Simulation summary

compound, symmetry, case, functional, cleavage energy [J m-2]
InGaS2, R3m, "sheet, 1 layer", LDA, 0.16
Janus SnSSe, -, "two-dimensional (2D) nanosheet, 2-layer-thick film", PET-MAD-S 1.6+D3(BJ) (machine-learned potential), 0.32
Sn₂GeSe₆, C2/m, "two-dimensional (2D) nanosheet, 2-layer-thick film", SevenNet-0+D3(BJ) (machine-learned potential), 0.31
InBiSe₃, R3m, "two-dimensional (2D) nanosheet, 2-layer-thick film", PBE+D3(BJ), 0.40
GeBi₂Te₄, R3m, "two-dimensional (2D) nanosheet, 1L", rVV10, 0.46
YCl, R3̄m, "two-dimensional (2D) nanosheet, 2-layer-thick film", rev-vdW-DF2, 0.23
MoTaSe₄, Cm, "two-dimensional (2D) nanosheet, 1L", PBE+D3(BJ), 0.61
MoV₂WO₁₀, P4̄, "two-dimensional (2D) nanosheet, 2-layer-thick film", PBE+D3(BJ), 0.64
Ga₂TeSe, P3m1, "two-dimensional (2D) nanosheet, 1L", PBE+D3(BJ), 0.31
Si₃C₅, Cm, "two-dimensional (2D) nanosheet, 1L", rev-vdW-DF2, 0.44
SnVS₄, C2/m, "two-dimensional (2D) nanosheet, 2-layer-thick film", rVV10, 0.36
C, Fmmm, "sheet, 1 layer", LDA, 0.14
PdSeO3, P21/m, "sheet, 2 layers", rev-vdW-DF2, 0.41
2H-NbS₂, -, "two-dimensional (2D) nanosheet, 1L", rVV10, 0.44
Bi2Sb2SeTe5, Pm, "sheet, 1 layer", SevenNet-l3i5+D3(BJ) (machine-learned potential), 0.45
Fe3SSe2, P3m1, "sheet, 1 layer", PBE+D3(BJ), 0.51